Q: What does r²SCAN+U give for Ni3OF5 (P2/m)?
A: The mean electron mass is 9.20 m_e.